Calculated properties

| compound | space group | system | theory | remark | result | expt. |
|---|---|---|---|---|---|---|
| Pt4InP | P4/mmm, No. 123 | neutral P vacancy defect, 24-atom supercell, referenced to the pure elements | r²SCAN | - | formation energy 2.85 eV | - |
| Ni7Rh2Cu | P-1, No. 2 | - | r²SCAN | - | resistivity times mean free path along worst axis 13.3 ×10⁻¹⁶ Ω m²; spin polarisation of current 49 % | - |
| Al2PuCl8 | C2/c, No. 15 | - | r2SCAN+rVV10 | - | volume 27.3 Å³ per atom | - |
| AgCd2GaSe4 | I-42m, No. 121 | Cd vacancy defect | r2SCAN+rVV10 with HSE06 band edges | further charges may be stable | transition level above valence band (-1/-2) 0.73 eV; transition level below conduction band (-1/-2) 0.72 eV | - |
| ordered W0.5Mo0.5S0.5Se1.5 | P2_1/m, No. 11 | two-dimensional structure, 2-layer-thick film | GGA-PBEsol | - | surface ionization energy 4.91 eV | - |
| MnPt2Co3 | C2/m, No. 12 | - | r²SCAN | - | net magnetic moment 1.76 μB per atom | - |
| CuBe2GaSe4 | I-42m, No. 121 | conduction electrons | r2SCAN + spin-orbit coupling | - | Seebeck coefficient at 600 K (doping 1e+18 per cm³) -566 μV/K; Seebeck coefficient at 600 K (doping 1e+19 per cm³) -372 μV/K; Seebeck coefficient at 600 K (doping 1e+20 per cm³) -199 μV/K; Seebeck coefficient at 600 K (doping 1e+21 per cm³) -82 μV/K | - |
| CsNaPbF6 | P312 | - | r2SCAN+rVV10 | doubtful | hole mass (harmonic mean over directions) 3.638 m_e | - |
| Mg6NiAu5 | Cmmm, No. 65 | - | r²SCAN | metallic, and in good metals electrons carry most of the heat | bulk over shear modulus 2.92; longitudinal sound speed 3.72 km/s; transverse sound speed 1.80 km/s; mean sound speed 2.02 km/s; Debye temperature 235 K; minimum lattice thermal conductivity 0.62 W/(m K) | - |
| CsScMnBr6(11-20) surface | P312, No. 149 | 3.4 Å slab | GGA-PBEsol | - | surface ionization energy 5.52 eV | - |
| AgTaF6 | P42/mcm | holes | r2SCAN + spin-orbit coupling | The holes are so heavy that they may hop rather than move in bands, which the calculation assumes | highest power factor over relaxation time (300 K) 9.8 ×10¹⁰ W/(m K² s); highest power factor over relaxation time (600 K) 7.9 ×10¹⁰ W/(m K² s); highest power factor over relaxation time (900 K) 6.2 ×10¹⁰ W/(m K² s) | - |
| ordered CaPt2In0.5Al1.5 | P-4m2, No. 115 | - | r²SCAN | - | states at the Fermi level 0.42 per eV per atom | - |
| melilite-type K2CoV2O7 | - | at T = 300 K | r2SCAN+U | - | lattice thermal conductivity in 100 nm grains 0.92 W/(m K); isochoric heat capacity 1.91 MJ/(m³ K) | - |
| Pd2ZnAl | Fm-3m, No. 225 | - | r²SCAN | - | absorption of a small sphere in water (400 to 700 nm) 41 μm²/μm³; absorption of a small sphere in water (700 to 1350 nm) 1.2 μm²/μm³ | - |
| ordered Na0.75Li0.25I | Cmmm, No. 65 | - | r2SCAN+rVV10 shifted to the HSE06 gap | - | refractive index at long wavelengths 1.89; electronic permittivity 3.56; refractive index at 589 nm 1.94; birefringence at long wavelengths 0.001; birefringence at 589 nm 0.001; Abbe number 25 | - |
| Ca3Hf2TiAs6 | C2/m, No. 12 | - | r²SCAN | - | colour CIELAB (L*) 67; colour CIELAB (a*) 7; colour CIELAB (b*) 2; colour CIELAB (C*) 7 | - |
| CaNi5Si2 | Immm, No. 71 | - | r²SCAN | - | plasma frequency 3.83 eV; rms Fermi velocity 3.77 ×10⁵ m/s; resistivity times mean free path 13.9 ×10⁻¹⁶ Ω m²; lowest plasma frequency 2.87 eV; highest plasma frequency 5.03 eV; resistivity times mean free path along best axis 8.23 ×10⁻¹⁶ Ω m² | - |
| NbBr4 | C2/m, No. 12 | - | r2SCAN+rVV10 | - | energy above hull 0.0 meV/atom; cohesive energy 3.60 eV/atom; density 4.77 g/cm³ | NbBr4 (orthorhombic): density = 4.86 g/cm³ (X-ray density) |
| Gd2HgO4 | C2/m, No. 12 | - | r2SCAN+rVV10 | the magnetic order is undecided | largest atomic moment 6.84 μB; magnetisation 0.00 T; lead of parallel spins over the best other order -4 meV per magnetic atom | - |
| LaTa7O19 | P-6c2 | at 300 K | r²SCAN | - | lattice thermal conductivity 1.8 W/(m K); isotopically pure lattice thermal conductivity 1.8 W/(m K); lattice thermal conductivity in 100 nm grains 1.5 W/(m K); lattice thermal diffusivity 0.73 mm²/s; isochoric heat capacity 2.48 MJ/(m³ K); heat capacity weighted anharmonic linewidth percent of frequency 6.9 | - |
| RbPu2F8 | C2/m | - | r²SCAN | - | computed whole band gap of the insulating spin 5.72 eV | - |
| Li2LaAlO4 | I-42m, No. 121 | - | r²SCAN | - | field gradient Vzz (O) -0.65 ×10²¹ V/m²; field gradient's asymmetry (O) 0.95; quadrupole coupling size (O) 0.402 MHz; highest NQR line (O) 0.107 MHz | - |
| IrZnIn | Pmmm, No. 47 | - | r²SCAN | - | interband ε2 (0.5 eV) 3.5; interband ε2 (0.75 eV) 2.1; interband ε2 (1 eV) 3.1; interband ε2 (1.25 eV) 3.4; interband ε2 (1.5 eV) 3.5; interband ε2 (2 eV) 4.1 | - |
| La2Pd2Al | Immm, No. 71 | - | r²SCAN | - | elastic constant (C11) 125 GPa; elastic constant (C12) 60.6 GPa; elastic constant (C13) 72.6 GPa; elastic constant (C22) 118 GPa; elastic constant (C23) 56.2 GPa; elastic constant (C33) 116 GPa | - |
| ordered Ba1.5Sr0.5ZnWO6 | R3m, No. 160 | conduction electrons | r2SCAN + spin-orbit coupling | - | Seebeck coefficient at 900 K (doping 1e+18 per cm³) -793 μV/K; Seebeck coefficient at 900 K (doping 1e+19 per cm³) -595 μV/K; Seebeck coefficient at 900 K (doping 1e+20 per cm³) -396 μV/K; Seebeck coefficient at 900 K (doping 1e+21 per cm³) -200 μV/K | - |
| ordered MgIn0.8Ga0.2 | P4/mmm, No. 123 | neutral Ga vacancy defect, supercell size: 40 atoms | LDA | - | density of states within about 0.4 eV of the Fermi level 0.405 states/eV per atom | - |
| GdZr2Pd2 | I4/mmm, No. 139 | - | r²SCAN | - | formation energy -0.46 eV per atom | - |
| LaLi5 | F-43m, No. 216 | - | r²SCAN | - | formation energy 0.07 eV per atom | - |
| ordered Ga0.25Al0.75As | P-43m, No. 215 | conduction electrons | HSE06 + spin-orbit coupling | - | Seebeck coefficient at 900 K (doping 1e+18 per cm³) -560 μV/K; Seebeck coefficient at 900 K (doping 1e+19 per cm³) -371 μV/K; Seebeck coefficient at 900 K (doping 1e+20 per cm³) -218 μV/K; Seebeck coefficient at 900 K (doping 1e+21 per cm³) -96 μV/K | - |
| MnAu6Ge | I4/mmm, No. 139 | - | r²SCAN | - | nearest neighbours (Au–Au) 2.82 Å; nearest neighbours (Mn–Au) 2.83 Å; nearest neighbours (Au–Ge) 2.84 Å | - |
| SnBi | Fmmm | - | r2SCAN+rVV10 | - | colour CIELAB (L*) 89; colour CIELAB (a*) 4; colour CIELAB (b*) 1; colour CIELAB (C*) 4 | - |
| SrZrSeO6 | P312, No. 149 | - | GGA-PBEsol | - | elastic Debye temperature 421.1 K | - |